S_O in theta-Al2O3 (4i site, fractional coordinates 0.16, 0, 0.61, growth regime where this defect forms most readily) was studied in r²SCAN with HSE06 band edges (remark: further charges may be stable), where its formation energy (EF = Eg/2) equals 1.57 eV.
Within r²SCAN with HSE06 band edges, V_Al in BaSr2AlO4F (I4/mcm, No. 140) (at the allowed chemical potentials that minimize its formation energy) is found to have a formation energy (EF = Eg/2) of 0.47 eV.
Al on Si's site in SiSe2 (I-42d) (in the growth that favours it most) was studied in r²SCAN+rVV10 with HSE06 band edges (remark: further charges may be stable), where its formation energy (EF = Eg/2) equals -0.15 eV.
Within r²SCAN with HSE06 band edges, S on O's site in ZnPt3O6 (Cmmm) (site 8p at 0.21 0.37 0, in equilibrium with the phases into which the crystal would decompose) is found to have a formation energy (EF = Eg/2) of 3.69 eV.
S_P in BaP10 (Cmc21, No. 36) (at (0, 0.19, 0.58) on Wyckoff site 4a, growth optimized to form this defect) was studied in r²SCAN with HSE06 band edges (remark: further charges may be stable), where its formation energy (EF = Eg/2) equals 0.82 eV.
Within r²SCAN with HSE06 band edges, Mg_Ga in Mg2GaSbN4 (Pmn21, No. 31) (chemical potentials set by the host's decomposition products) (remark: further charges may be stable) is found to have a formation energy (EF = Eg/2) of 0.83 eV.
Within r²SCAN with HSE06 band edges, Si on Ga's site in NdGa3(BO3)4 (R32) (in the growth that favours it most) is found to have a formation energy (EF = Eg/2) of 1.08 eV.
Within r²SCAN with HSE06 band edges, Fe on Mg's site in Mg3MoN4 (Pmn21) (site 4b at 0.25 0.33 0.5, in equilibrium with the phases into which the crystal would decompose) is found to have a formation energy (EF = Eg/2) of 1.38 eV.
Sn_In in Zn3InGaO6 (R3m, No. 160) (at the allowed chemical potentials that minimize its formation energy) was studied in r²SCAN with HSE06 band edges, where its formation energy (EF = Eg/2) equals -1.29 eV.
C on As's site in MgAs2 (I4122) (in the growth that favours it most) was studied in r²SCAN with HSE06 band edges, where its formation energy (EF = Eg/2) equals 3.33 eV.
Within r²SCAN+rVV10 with HSE06 band edges, H_i in HgZn2Te3 (Cc, No. 9) (at the allowed chemical potentials that minimize its formation energy) is found to have a formation energy (EF = Eg/2) of 1.82 eV.
H_i in AgIn(SO4)2 (C2/m, No. 12) (at the allowed chemical potentials that minimize its formation energy) was studied in r²SCAN with HSE06 band edges, where its formation energy (EF = Eg/2) equals 1.26 eV.
Within r²SCAN with HSE06 band edges, V_S in AgZnGaS3 (Cm, No. 8) (at (0.5, 0, 0.7) on Wyckoff site 2a, growth optimized to form this defect) (remark: further charges may be stable) is found to have a formation energy (EF = Eg/2) of 1.45 eV.
P_Si in Cu2CdSiTe2Se2 (Fmm2, No. 42) (at the allowed chemical potentials that minimize its formation energy) was studied in r²SCAN+rVV10 with HSE06 band edges, where its formation energy (EF = Eg/2) equals 1.58 eV.
Ga_Zr in baddeleyite (ZrO2) (at the allowed chemical potentials that minimize its formation energy) was studied in r²SCAN with HSE06 band edges (remark: further charges may be stable), where its formation energy (EF = Eg/2) equals 1.01 eV.
Ce on Zr's site in Mg4ZrN4 (P-1) (in the growth that favours it most) was studied in r²SCAN with HSE06 band edges, where its formation energy (EF = Eg/2) equals 0.30 eV.
Within r²SCAN with HSE06 band edges, La_Sr in Ba3SrO4 (Cmmm, No. 65) (at the allowed chemical potentials that minimize its formation energy) (remark: further charges may be stable) is found to have a formation energy (EF = Eg/2) of -1.67 eV.
Within r²SCAN with HSE06 band edges, N_S in Cu2InAlS4 (I-42m, No. 121) (at the allowed chemical potentials that minimize its formation energy) (remark: further charges may be stable) is found to have a formation energy (EF = Eg/2) of 2.26 eV.
Within r²SCAN with HSE06 band edges, V_Cs in CsMgH3 (R-3m, No. 166) (3a site at x = 0, y = 0, z = 0, in equilibrium with the competing phases the host would decompose into) (remark: further charges may be stable) is found to have a formation energy (EF = Eg/2) of 2.19 eV.
Within r²SCAN with HSE06 band edges, Gd_Zn in Mg2ZnN2 (I4/mmm, No. 139) (chemical potentials set by the host's decomposition products) is found to have a formation energy (EF = Eg/2) of 3.22 eV.
Within r²SCAN+rVV10 with HSE06 band edges, Fe_Ga in GaAl3Sb4 (P-43m, No. 215) (at the allowed chemical potentials that minimize its formation energy) is found to have a formation energy (EF = Eg/2) of 1.51 eV.
S vacancy in CaAg2SiS4 (I222) (in the growth that favours it most) was studied in r²SCAN with HSE06 band edges (remark: further charges may be stable; The perfect crystal gains by a distortion that a defect or a carrier set off in another calculation, so it is probably unstable at 0 K, and these numbers are for the undistorted form), where its formation energy (EF = Eg/2) equals 1.46 eV.
O_i in inverse spinel MgGa2O4 (Imma, No. 74) (at the allowed chemical potentials that minimize its formation energy) was studied in r²SCAN with HSE06 band edges (remark: further charges may be stable), where its formation energy (EF = Eg/2) equals 3.73 eV.
N_Al in GaAl3N4 (Pmn21, No. 31) (at (0, 0.83, 0.5) on Wyckoff site 2a, growth optimized to form this defect) was studied in r²SCAN with HSE06 band edges, where its formation energy (EF = Eg/2) equals 9.14 eV.
Ni_V in Ag2VO2(AsO4) (P-1, No. 2) (at the allowed chemical potentials that minimize its formation energy) was studied in r²SCAN with HSE06 band edges, where its formation energy (EF = Eg/2) equals 3.12 eV.
Within r²SCAN+rVV10 with HSE06 band edges, Tb_Cd in Mg2CdTe3 (Cc, No. 9) (at the allowed chemical potentials that minimize its formation energy) is found to have a formation energy (EF = Eg/2) of 1.11 eV.
Within r²SCAN with HSE06 band edges, V_Ho in TbHo3S6 (P21/m, No. 11) (Wyck. 2e, frac. coords 0.16 0.25 0.58, defect's lowest-energy growth limit) is found to have a formation energy (EF = Eg/2) of 2.12 eV.
Cu on Ag's site in AgCuGa2Se4 (I-4) (in the growth that favours it most) was studied in r²SCAN with HSE06 band edges, where its formation energy (EF = Eg/2) equals -0.03 eV.
Within r²SCAN+rVV10 with HSE06 band edges, Sb on Te's site in Cs2TeI6 (Fm-3m) (in equilibrium with the phases into which the crystal would decompose) is found to have a formation energy (EF = Eg/2) of 0.43 eV.
Cr_Mg in Mg3HgS4 (P-43m, No. 215) (at the allowed chemical potentials that minimize its formation energy) was studied in r²SCAN with HSE06 band edges (remark: further charges may be stable), where its formation energy (EF = Eg/2) equals 1.32 eV.